* Ti<sub>2</sub>Pd<sub>2</sub>GaBi (space group I-42d): DFT (r2SCAN) minimum Ti–Pd interatomic distance 2.54 Å, minimum Pd–Ga interatomic distance 2.59 Å, minimum Pd–Bi interatomic distance 2.72 Å
* Y<sub>2</sub>Ni<sub>5</sub>C<sub>3</sub> (space group P4/mbm): DFT (r2SCAN) distance between nearest carbon atoms 1.37 Å, minimum Ni–C interatomic distance 1.84 Å, minimum Y–C interatomic distance 2.71 Å
* Ni<sub>5</sub>Al (space group C2/m): DFT (r2SCAN) distance between nearest nickel atoms 2.44 Å, minimum Ni–Al interatomic distance 2.48 Å
* Gd<sub>2</sub>Ti<sub>4</sub>O<sub>11</sub> (space group C2/c): DFT (r2SCAN) minimum Ti–O interatomic distance 1.75 Å, minimum Gd–O interatomic distance 2.30 Å